| compound | symmetry | case | theory | remark | result | measured |
|---|---|---|---|---|---|---|
| Co23Lu6 | Fm-3m | - | DFT (r2SCAN) | - | site magnetic moment (max.) 2.12 μB; saturation magnetic polarisation Js 1.00 T; Fermi-level spin polarization magnitude 56 %; energy advantage of parallel spin alignment over the best alternative arrangement 48 meV per magnetic atom | - |
| NaCl-type SeY | - | - | DFT (PBE) | without LO-TO splitting | highest optical phonon frequency at Γ 200 cm⁻¹ | - |
| In8PtZr2 | P4/mmm | - | DFT (r2SCAN) | - | elastic shear modulus 21.9 GPa; elastic modulus (E) 61 GPa | - |
| Bi2PbSe4 | R-3m | - | r²SCAN+rVV10 | - | ρ_calc 7.68 g cm⁻³; energy relative to competing phases 1 meV/atom; E_coh 3.20 eV per atom | - |
| Br6CaCs2La | R3m | - | DFT (r2SCAN) | - | ρ_calc 3.92 g cm⁻³; energy relative to competing phases 47 meV/atom; E_coh 3.66 eV per atom | - |
| LiZr | Pm-3m | on the lattice of ZrRu | RPBE | - | DOS near EF (about ±0.2 eV) 0.984 states/eV per atom; Fermi velocity averaged over the Fermi surface 3.396 10⁵ m/s; intraband plasma frequency ωp (isotropic average) 4.489 eV; direction-averaged resistivity scaling figure of merit (ρ0λ) 9.781 10⁻¹⁶ Ω m² | - |
| rock-salt SrSe | Fm-3m | +3% biaxial strain in the (001) plane | DFT (PBEsol) | without LO-TO splitting | highest optical phonon frequency at Γ 149 cm⁻¹ | unstrained SrSe (Fm-3m): zone-centre TO phonon = 141 cm⁻¹ |
| Ti3InN | Pm-3m | - | DFT (PBEsol) | - | bulk modulus K 167 GPa | - |